{"formula": "Ca2Au3Al4Ge", "sg": "P-4m2, No. 115", "xc": "r2SCAN", "minimum gold–aluminum bond distance d_min [Å]": 2.48, "minimum aluminum–germanium bond distance d_min [Å]": 2.61, "minimum calcium–aluminum bond distance d_min [Å]": 3.30}
{"formula": "Sc2MgPd2", "sg": "Immm, No. 71", "xc": "r2SCAN", "first-neighbor distance r(Pd–Pd) [Å]": 2.63, "minimum magnesium–palladium bond distance d_min [Å]": 2.66, "minimum scandium–palladium bond distance d_min [Å]": 2.75}
{"formula": "C14H10Cl2O2", "sg": "P-1", "xc": "r2SCAN+rVV10", "minimum hydrogen–oxygen bond distance d_min [Å]": 0.98, "minimum carbon–hydrogen bond distance d_min [Å]": 1.08, "first-neighbor distance r(C–C) [Å]": 1.39, "minimum carbon–chlorine bond distance d_min [Å]": 1.74}
{"formula": "Rb4CeY3Te8", "sg": "R-3m, No. 166", "xc": "r2SCAN+rVV10", "minimum yttrium–tellurium bond distance d_min [Å]": 3.11, "minimum cerium–tellurium bond distance d_min [Å]": 3.19, "minimum rubidium–tellurium bond distance d_min [Å]": 3.57}
{"formula": "ZnIn2Bi", "sg": "P4/mmm, No. 123", "xc": "r2SCAN+rVV10", "minimum zinc–indium bond distance d_min [Å]": 2.99, "first-neighbor distance r(Bi–Bi) [Å]": 3.37}
{"formula": "Cr2Ni9Pd", "sg": "P4/mmm, No. 123", "xc": "r2SCAN", "minimum chromium–nickel bond distance d_min [Å]": 2.49, "first-neighbor distance r(Ni–Ni) [Å]": 2.50, "minimum nickel–palladium bond distance d_min [Å]": 2.52}
{"formula": "CdBi2", "sg": "C2/m, No. 12", "xc": "r2SCAN+rVV10", "first-neighbor distance r(Bi–Bi) [Å]": 3.12, "minimum cadmium–bismuth bond distance d_min [Å]": 3.12}
{"formula": "(SOF3)(AsF6)", "sg": "Pnma, No. 62", "xc": "r2SCAN+rVV10", "minimum sulfur–oxygen bond distance d_min [Å]": 1.38, "minimum sulfur–fluorine bond distance d_min [Å]": 1.48, "minimum arsenic–fluorine bond distance d_min [Å]": 1.73}
{"formula": "CaBeP", "sg": "P6_3/mmc, No. 194", "xc": "r2SCAN", "minimum beryllium–phosphorus bond distance d_min [Å]": 2.14, "minimum calcium–beryllium bond distance d_min [Å]": 3.03}
{"formula": "BaCo3V2O8(OH)2", "sg": "R-3m, No. 166", "xc": "r2SCAN+U", "minimum oxygen–hydrogen bond distance d_min [Å]": 0.99, "minimum vanadium–oxygen bond distance d_min [Å]": 1.66, "minimum cobalt–oxygen bond distance d_min [Å]": 1.96, "minimum barium–oxygen bond distance d_min [Å]": 2.83}
{"formula": "RhPd2Ag", "sg": "R-3m", "xc": "r2SCAN", "minimum rhodium–palladium bond distance d_min [Å]": 2.73, "first-neighbor distance r(Ag–Ag) [Å]": 2.78}
{"formula": "C13H13N3O2", "sg": "P21", "xc": "r2SCAN+rVV10", "minimum hydrogen–nitrogen bond distance d_min [Å]": 1.01, "minimum carbon–hydrogen bond distance d_min [Å]": 1.08, "minimum oxygen–nitrogen bond distance d_min [Å]": 1.23, "minimum carbon–nitrogen bond distance d_min [Å]": 1.32, "first-neighbor distance r(C–C) [Å]": 1.37}
{"formula": "Tl5PaTe4", "sg": "C2/m", "xc": "r2SCAN+rVV10", "minimum protactinium–tellurium bond distance d_min [Å]": 3.07, "minimum thallium–tellurium bond distance d_min [Å]": 3.22, "first-neighbor distance r(Tl–Tl) [Å]": 3.30}
{"formula": "TiMoP2", "sg": "P-3m1, No. 164", "xc": "r2SCAN", "minimum molybdenum–phosphorus bond distance d_min [Å]": 2.47, "minimum titanium–phosphorus bond distance d_min [Å]": 2.48}
{"formula": "MgHf2Co2", "sg": "P4/mbm, No. 127", "xc": "r2SCAN", "minimum hafnium–cobalt bond distance d_min [Å]": 2.64, "minimum magnesium–cobalt bond distance d_min [Å]": 2.83}
{"formula": "LiMgPtSb", "sg": "F-43m, No. 216", "xc": "r2SCAN", "minimum lithium–magnesium bond distance d_min [Å]": 2.81, "minimum lithium–antimony bond distance d_min [Å]": 2.81, "minimum magnesium–platinum bond distance d_min [Å]": 2.81}
{"formula": "Rb3Y3HfS8", "sg": "R-3m", "xc": "r2SCAN+rVV10", "minimum hafnium–sulfur bond distance d_min [Å]": 2.58, "minimum yttrium–sulfur bond distance d_min [Å]": 2.72, "minimum rubidium–sulfur bond distance d_min [Å]": 3.29}